Calculated properties

We ran r2SCAN+U on Ga2V2O7 (C2/c, No. 15) and found that its elastic stiffness constant C44 is 42.1 GPa, its elastic stiffness constant C55 is 57.2 GPa, its elastic stiffness constant C66 is 66.3 GPa, its elastic stiffness constant C15 is 22.9 GPa, its elastic stiffness constant C25 is 14.6 GPa and its elastic stiffness constant C35 is -4.1 GPa. We ran r2SCAN+U+rVV10 on CrTa2F12 (P-1, No. 2) and found that its elastic stiffness constant C44 is 15.4 GPa, its elastic stiffness constant C55 is 19.7 GPa, its elastic stiffness constant C66 is 9.9 GPa, its elastic stiffness constant C14 is -2.9 GPa, its elastic stiffness constant C15 is -1.5 GPa and its elastic stiffness constant C16 is -0.2 GPa. We ran r2SCAN meta-GGA on Sc6AuAl5 (Cmmm, No. 65) and found that its elastic stiffness constant C11 is 167 GPa, its elastic stiffness constant C12 is 7.2 GPa, its elastic stiffness constant C13 is 85.2 GPa, its elastic stiffness constant C22 is 166 GPa, its elastic stiffness constant C23 is 82.0 GPa and its elastic stiffness constant C33 is 90.4 GPa. When SrCa2Ti2O7 (I4/mmm) is calculated with r2SCAN meta-GGA, the elastic stiffness constant C11 is 311 GPa, the elastic stiffness constant C12 is 81.2 GPa, the elastic stiffness constant C13 is 101 GPa, the elastic stiffness constant C33 is 298 GPa, the elastic stiffness constant C44 is 94.9 GPa and the elastic stiffness constant C66 is 97.1 GPa. We ran r2SCAN meta-GGA on Sr6RhAg2 (P21/c) and found that its elastic stiffness constant C11 is 27.7 GPa, its elastic stiffness constant C12 is 15.4 GPa, its elastic stiffness constant C13 is 12.5 GPa, its elastic stiffness constant C22 is 35.4 GPa, its elastic stiffness constant C23 is 16.2 GPa and its elastic stiffness constant C33 is 27.3 GPa. When CsSbBr6 (C2/m) is calculated with r2SCAN+rVV10 (remark: elastically unstable), the elastic stiffness constant C11 is 20.7 GPa, the elastic stiffness constant C12 is 6.4 GPa, the elastic stiffness constant C13 is 12.8 GPa, the elastic stiffness constant C22 is 26.7 GPa, the elastic stiffness constant C23 is 3.6 GPa and the elastic stiffness constant C33 is 21.7 GPa. When YMnSi2 (P21/m, No. 11) is calculated with r2SCAN meta-GGA, the elastic stiffness constant C11 is 217 GPa, the elastic stiffness constant C12 is 41.6 GPa, the elastic stiffness constant C13 is 41.5 GPa, the elastic stiffness constant C22 is 192 GPa, the elastic stiffness constant C23 is 66.6 GPa and the elastic stiffness constant C33 is 181 GPa. We ran r2SCAN meta-GGA on Ni2Cu3In (P6/mmm) and found that its elastic stiffness constant C11 is 237 GPa, its elastic stiffness constant C12 is 126 GPa, its elastic stiffness constant C13 is 86.6 GPa, its elastic stiffness constant C33 is 268 GPa and its elastic stiffness constant C44 is 49.2 GPa. We ran r2SCAN meta-GGA on MgZr3Mn2 (P4/mmm, No. 123) and found that its elastic stiffness constant C11 is 141 GPa, its elastic stiffness constant C12 is 24.5 GPa, its elastic stiffness constant C13 is 55.1 GPa, its elastic stiffness constant C33 is 111 GPa, its elastic stiffness constant C44 is 60.5 GPa and its elastic stiffness constant C66 is 23.9 GPa. When ZnF2 (Pbcn) is calculated with r2SCAN meta-GGA, the elastic stiffness constant C44 is 33.2 GPa, the elastic stiffness constant C55 is 42.4 GPa and the elastic stiffness constant C66 is 49.4 GPa. We ran r2SCAN+rVV10 on SrAg2SnSe3S (P1, No. 1) and found that its elastic stiffness constant C45 is 2.4 GPa, its elastic stiffness constant C46 is -1.3 GPa and its elastic stiffness constant C56 is 0.8 GPa. When Sc3Te4 (Cmmm, No. 65) is calculated with r2SCAN+rVV10, the elastic stiffness constant C11 is 86.8 GPa, the elastic stiffness constant C12 is 19.5 GPa, the elastic stiffness constant C13 is 42.1 GPa, the elastic stiffness constant C22 is 134 GPa, the elastic stiffness constant C23 is 17.0 GPa and the elastic stiffness constant C33 is 99.1 GPa. We ran r2SCAN meta-GGA on Sr3(BO3)2 (C2/m) and found that its elastic stiffness constant C44 is 20.7 GPa, its elastic stiffness constant C55 is 57.7 GPa, its elastic stiffness constant C66 is 27.7 GPa, its elastic stiffness constant C15 is 34.1 GPa, its elastic stiffness constant C25 is -2.1 GPa and its elastic stiffness constant C35 is -4.0 GPa. When Sc2Zn16Al (R3m, No. 160) is calculated with r2SCAN meta-GGA, the elastic stiffness constant C11 is 179 GPa, the elastic stiffness constant C12 is 60.3 GPa, the elastic stiffness constant C13 is 53.6 GPa, the elastic stiffness constant C33 is 191 GPa, the elastic stiffness constant C44 is 63.3 GPa and the elastic stiffness constant C14 is -1.5 GPa. We ran r2SCAN meta-GGA on γ-MgH2 and found that its elastic stiffness constant C11 is 85.9 GPa, its elastic stiffness constant C12 is 33.7 GPa, its elastic stiffness constant C13 is 34.6 GPa, its elastic stiffness constant C22 is 92.5 GPa, its elastic stiffness constant C23 is 18.6 GPa and its elastic stiffness constant C33 is 107 GPa. When La2NiPdCu (P21/m, No. 11) is calculated with r2SCAN meta-GGA, the elastic stiffness constant C11 is 83.5 GPa, the elastic stiffness constant C12 is 46.5 GPa, the elastic stiffness constant C13 is 35.3 GPa, the elastic stiffness constant C22 is 78.6 GPa, the elastic stiffness constant C23 is 56.6 GPa and the elastic stiffness constant C33 is 76.2 GPa. We ran r2SCAN+U on alpha-MnB2O4 and found that its elastic stiffness constant C44 is 109 GPa, its elastic stiffness constant C55 is 108 GPa, its elastic stiffness constant C66 is 100 GPa, its elastic stiffness constant C15 is 14.8 GPa, its elastic stiffness constant C25 is -9.5 GPa and its elastic stiffness constant C35 is 11.2 GPa. When Sc2GeSe (R-3m, No. 166) is calculated with r2SCAN meta-GGA, the elastic stiffness constant C11 is 140 GPa, the elastic stiffness constant C12 is 46.3 GPa, the elastic stiffness constant C13 is 51.3 GPa, the elastic stiffness constant C33 is 140 GPa, the elastic stiffness constant C44 is 63.2 GPa and the elastic stiffness constant C14 is 14.3 GPa. When CdGaPS (R3m, No. 160) is calculated with r2SCAN meta-GGA, the elastic stiffness constant C11 is 121 GPa, the elastic stiffness constant C12 is 44.5 GPa, the elastic stiffness constant C13 is 43.5 GPa, the elastic stiffness constant C33 is 150 GPa, the elastic stiffness constant C44 is 28.6 GPa and the elastic stiffness constant C14 is -10.6 GPa. We ran r2SCAN+rVV10 on BaTaNbS6 (P3) and found that its elastic stiffness constant C15 is -5.8 GPa. When WCl4 (P-1, No. 2) is calculated with r2SCAN+U+rVV10, the elastic stiffness constant C24 is 1.5 GPa, the elastic stiffness constant C25 is -0.4 GPa, the elastic stiffness constant C26 is 10.5 GPa, the elastic stiffness constant C34 is -1.0 GPa, the elastic stiffness constant C35 is 1.5 GPa and the elastic stiffness constant C36 is 0.7 GPa. When BaPt6Ga4 (P-6m2, No. 187) is calculated with r2SCAN meta-GGA, the elastic stiffness constant C11 is 225 GPa, the elastic stiffness constant C12 is 127 GPa, the elastic stiffness constant C13 is 125 GPa, the elastic stiffness constant C33 is 203 GPa and the elastic stiffness constant C44 is 42.9 GPa. When C8H10N2OS (P-1, No. 2) is calculated with r2SCAN+rVV10, the elastic stiffness constant C45 is -2.0 GPa, the elastic stiffness constant C46 is 3.7 GPa and the elastic stiffness constant C56 is -3.1 GPa. We ran r2SCAN meta-GGA on Zr2ON2 (P1, No. 1) and found that its elastic stiffness constant C44 is 98.9 GPa, its elastic stiffness constant C55 is 95.7 GPa, its elastic stiffness constant C66 is 95.8 GPa, its elastic stiffness constant C14 is -0.5 GPa, its elastic stiffness constant C15 is 0.0 GPa and its elastic stiffness constant C16 is 1.3 GPa.